Within SevenNet-0 (machine-learned potential), GaAl [Pm-3m, No. 221] is found to have a unit cell volume of 35.20 Å³, a number of formula units Z of 1 and a volume per atom of 17.60 Å³.
Within DFT (PBEsol), alpha-Si3N4 [P31c] is found to have a unit cell volume (28 atoms) of 294.6 Å³.
AlIn5Ga2Te4Se4 [Pm, No. 6] was studied in PET-MAD-S 1.6+D3(BJ) (machine-learned potential), where its unit cell volume equals 484.0 Å³ and its number of formula units Z equals 1.
B6P [R-3m, No. 166] was studied in DFT (PBEsol), where its unit cell volume (hexagonal axes) equals 363.6 Å³ and its number of formula units Z equals 6.
Ga4P3As [Amm2] was studied in GFN1-xTB (tight binding), where its unit cell volume equals 365.2 Å³ and its number of formula units Z equals 2.
CdMg [Pm-3m, No. 221] was studied in DFT (PBE), where its unit cell volume (2 atoms) equals 43.26 Å³.
MgBeSi [P6_3/mmc, No. 194] was studied in r2SCAN meta-GGA, where its unit cell volume equals 92.64 Å³ and its number of atoms in the cell equals 6.
Zr2Ti3Nb [P-6m2] was studied in r2SCAN meta-GGA, where its unit cell volume (6 atoms) equals 114.7 Å³ and its volume per atom equals 19.12 Å³.
Within r2SCAN meta-GGA, La7RhPt4 [Cm, No. 8] is found to have a unit cell volume (Z = 2) of 703.4 Å³.
Within PET-OMat-S (machine-learned potential), Sc3Ni2Zn [P4/mmm, No. 123] is found to have a unit cell volume (6 atoms) of 100.7 Å³.
Within r2SCAN meta-GGA, Mg5Cu3Sb5 [Imm2, No. 44] is found to have a unit cell volume of 565.2 Å³ and a number of atoms in the cell of 26.
Within DFT (PBEsol), Ru2CuNi [Pmmm, No. 47] is found to have a unit cell volume (Z = 1) of 48.85 Å³.
AsSeI [P2_1/c, No. 14] was studied in r²SCAN+D4, where its unit cell volume equals 370.4 Å³ and its number of formula units Z equals 4.
Nb2Tl [I4/mmm] was studied in r²SCAN+SOC, where its unit cell volume equals 117.3 Å³ and its number of formula units Z equals 2.
cubic perovskite BaZrO3 was studied in PET-OMat-S (machine-learned potential), where its unit cell volume (Z = 1) equals 75.93 Å³.
BaOCl [C2/m, No. 12] was studied in HSE06+D3, where its unit cell volume (Z = 4) equals 287.8 Å³.
SnV4O12 [C2/c, No. 15] was studied in DFT (PBEsol), where its unit cell volume equals 818.7 Å³ and its number of atoms in the cell equals 68.
LiMoO3 [Cc, No. 9] was studied in r²SCAN+U, where its unit cell volume (Z = 4) equals 204.4 Å³.
Within DFT (PBEsol), LaYGa2O6 [P4/mmm, No. 123] is found to have a unit cell volume (10 atoms) of 112.2 Å³ and a volume per atom of 11.22 Å³.
Cu3V2O8 [R-3m, No. 166] was studied in r²SCAN+U, where its unit cell volume (hexagonal axes) equals 424.7 Å³ and its number of formula units Z equals 3.
PbSn5O6 [P4mm, No. 99] was studied in rev-vdW-DF2, where its unit cell volume (12 atoms) equals 220.4 Å³.
Within r²SCAN+rVV10, SrIBr [Pnma, No. 62] is found to have a unit cell volume of 443.4 Å³ and a number of atoms in the cell of 12.
TaPd6Al [P4/mmm] was studied in r2SCAN meta-GGA, where its unit cell volume (8 atoms) equals 118.8 Å³ and its volume per atom equals 14.85 Å³.
GeSi2O6 [C2/c, No. 15] was studied in r2SCAN meta-GGA, where its unit cell volume (Z = 4) equals 521.2 Å³ and its volume per atom equals 14.48 Å³.